First-principles data

Sc<sub>2</sub>Re<sub>3</sub>Si<sub>4</sub> (P4<sub>1</sub>2<sub>1</sub>2)
functional: r2SCAN
E_above_hull: 0.0 meV per atom
atomization energy per atom: 6.15 eV per atom
DOS at E<sub>F</sub>: 0.25 per eV per atom
γ<sub>band</sub>: 5.22 mJ/(mol K²)
mass density: 9.37 g cm⁻³
formation energy per atom including spin-orbit coupling: -0.639 eV per atom

MnNi<sub>12</sub>Sn<sub>3</sub> (P4/mmm)
functional: r2SCAN
E_above_hull: 19 meV per atom
atomization energy per atom: 4.44 eV per atom
DOS at E<sub>F</sub>: 0.65 per eV per atom
γ<sub>band</sub>: 24.5 mJ/(mol K²)
mass density: 9.46 g cm⁻³
formation energy per atom including spin-orbit coupling: -0.132 eV per atom

Gd<sub>2</sub>Rh<sub>3</sub>Al (R-3m), at 7.5 GPa
functional: PBEsol+DMFT
electronic heat capacity coefficient: 5.598 mJ/(mol K²)

dititanium carbide (Ti2C) (P-3m1)
functional: PBEsol+DMFT
electronic heat capacity coefficient: 4.941 mJ/(mol K²)

Fe7Co9 (I4/mmm)
functional: PBEsol+DMFT
electronic heat capacity coefficient: 276.6 mJ/(mol K²)

fluorite-type nickel disilicide (NiSi2)
functional: PBEsol+DMFT at 600 K with a fixed double counting
share of the density of states projected onto magnetic ions at the poorer gap edge in dynamical mean-field theory (0 if there is no gap or a wide band sets it): 0.00 %
electronic heat capacity coefficient by DMFT: 2.13 mJ/(mol K²)

Ba<sub>2</sub>MgSn<sub>7</sub> (P-4m2)
functional: r2SCAN
E_above_hull: 104 meV per atom
atomization energy per atom: 3.22 eV per atom
DOS at E<sub>F</sub>: 0.38 per eV per atom
γ<sub>band</sub>: 9.0 mJ/(mol K²)
mass density: 5.74 g cm⁻³
formation energy per atom including spin-orbit coupling: -0.355 eV per atom

Sr<sub>2</sub>Ag<sub>2</sub>Sn<sub>3</sub> (Cmcm)
functional: r2SCAN
E_above_hull: 9 meV per atom
atomization energy per atom: 3.23 eV per atom
DOS at E<sub>F</sub>: 0.36 per eV per atom
γ<sub>band</sub>: 6.02 mJ/(mol K²)
mass density: 6.41 g cm⁻³
formation energy per atom including spin-orbit coupling: -0.505 eV per atom